First-principles data

Within r²SCAN, Pt₂InS₃ [P-3m1, no. 164] is found to have an imaginary part of the dielectric constant due to interband transitions at 3 eV of 13 and an imaginary part of the dielectric constant due to interband transitions at 5 eV of 7.5.

Within r²SCAN+rVV10, RbZr2Se6 [Immm] is found to have an optical reflectivity R at 450 nm of 26 %, an optical reflectivity R at 550 nm of 36 %, an optical reflectivity R at 633 nm of 38 % and an optical reflectivity R at 650 nm of 39 %.

Hf₃Zr₂Fe₂ [C2/m, no. 12] was studied in r²SCAN, where its elastic modulus c46 equals 7.6 GPa.

Within r²SCAN, In2Ta2NbS6 [R32] is found to have a λ_dip (reflectance) of 570 nm and a R at the reflectance dip of 29 %.

Within r²SCAN, CdSiAsP [Cc, no. 9] (at 300 K) is found to have a median mean free path of heat carriers of 390 nm, a median vg (heat carriers) of 2.6 km/s and a median lifetime of heat-carrying phonons of 130 ps.

Ba₂Pd₃Zn [Pmm2, no. 25] was studied in r²SCAN, where its mean interband ε″ (800–2500 nm) equals 13.

Zr2InB2 [Cmmm] was studied in r²SCAN, where its average Zr Bader charge equals 1.42 e, its average In Bader charge equals -0.75 e and its average B Bader charge equals -1.04 e.

GeV₃O₉ [Cc, no. 9] was studied in r²SCAN+U, where its shear elastic modulus equals 32 GPa and its Young's modulus (Y) equals 80 GPa.

Within r²SCAN+rVV10, Cs₂PbTeSe [P2₁/m, no. 11] is found to have a DOS effective mass md* of the conduction band of 1.4 m_0, a conduction band effective density of states Nc at 300 K of 4.3e+19 per cm³, an energy separation between the two lowest conduction bands of 0.91 eV, a mh of 1.1 m_0, a hole density-of-states effective mass of 2.7 m_0 and an effective density of states in the valence band at 300 K of 1.1e+20 per cm³.

Within r²SCAN+U, KMn₆(P₃O₁₀)(P₂O₇)₂ [P2₁/m, no. 11] is found to have an antiferromagnetic ordering temperature of 9.8 K, a mean-field ordering temperature of 15 K, a Weiss constant θ of -6.6 K, an energy width of the spin-wave spectrum of 2.3 meV, a maximum magnon propagation speed of 0.66 km/s and a slowest magnon speed of 0.16 km/s.

Within r²SCAN, Sc4GaS2 [Cmcm] (remark: metallic, and in good metals electrons carry most of the heat) is found to have an electronic thermal conductivity from the Wiedemann–Franz law at 300 K of 8.1 W/(m K), a bulk/shear modulus ratio of 1.84, a vl of 6.41 km/s, a transverse elastic wave velocity vt of 3.60 km/s, an average sound velocity of 4.01 km/s, a Debye temperature TD of 443 K and a theoretical minimum κL of 1.0 W/(m K).

Within PBEsol, ScBi₃Ru₂O₉ [C2/m, no. 12] is found to have a net magnetic moment μ of 0.13 μ_B/atom.

Within r²SCAN, Ca₃ScSe₄ [Cmmm, no. 65] is found to have a Sc 3d orbital occupancy per atom of 1.8, an occupied Sc 3d band center relative to the Fermi level of -3.19 eV, a Se 4p orbital occupancy per atom of 5.2 and an occupied Se 4p band center relative to the Fermi level of -4.44 eV.

Ca₂Pt₄AlSn₃ [P-4m2, no. 115] was studied in r²SCAN, where its computed band gap Eg equals 0.00 eV.

Within HSE06, the point defect O_{N} in Zn(N₃)₂ [P2₁/c, no. 14] (site 4e at 0.16 0.54 0.67) is found to have a (+/-) charge transition level above the VBM of 1.94 eV and a (+/-) charge transition level below the CBM of 2.97 eV.

Within r²SCAN, La2NiB10 [Pbam] (remark: metallic, and in good metals electrons carry most of the heat) is found to have a bulk/shear modulus ratio of 1.18, a vl of 8.55 km/s, a transverse elastic wave velocity vt of 5.40 km/s, an average sound velocity of 5.94 km/s, a Debye temperature TD of 810 K and a theoretical minimum κL of 2.3 W/(m K).

Re₃P₄ [C2/m, no. 12] was studied in r²SCAN, where its bulk resistivity times mean free path along the axis where the product is largest equals 33.2 ×10⁻¹⁶ Ω m².

Pt12GaSn3 [P4/mmm] was studied in r²SCAN, where its Pt 5d contribution to N(EF) in states per eV per Pt atom equals 0.45, its Ga 4s contribution to N(EF) in states per eV per Ga atom equals 0.00, its Ga 4p contribution to N(EF) in states per eV per Ga atom equals 0.022, its Sn 5s contribution to N(EF) in states per eV per Sn atom equals 0.00 and its Sn 5p contribution to N(EF) in states per eV per Sn atom equals 0.036.

YScMg₂Ag₄ [R-3m, no. 166] was studied in r²SCAN, where its optical reflectivity R at 450 nm equals 44 %, its optical reflectivity R at 550 nm equals 49 %, its optical reflectivity R at 633 nm equals 57 % and its optical reflectivity R at 650 nm equals 61 %.

Within optB88-vdW, Ca₂SnSe₃ [P-3m1, no. 164] (on the lattice of Ca2SnS3) is found to have a computed direct band gap of 1.516 eV.

ScHf₃Zr₄N₈ [R-3m, no. 166] was studied in r²SCAN, where its magnitude of the Hf quadrupole coupling constant equals 171 MHz and its frequency of the uppermost Hf NQR line equals 35.8 MHz.

CaIr₃PtSn₃Sb₉ [R3, no. 146] was studied in r²SCAN+rVV10, where its net magnetic moment μ equals 0.00 μ_B/atom.

the BaGa₂O₄(100) surface [P2₁, no. 4] was studied in r²SCAN (remark: perhaps lowered by a distortion), where its surface formation energy equals 1.16 J/m^2.

Within HSE06, the S_{N}-Sn_{Ga} complex in wurtzite GaN (remark: shallow levels aren't counted) is found to have a maximum stable defect charge q of 2 e and a minimum stable charge of 1 e.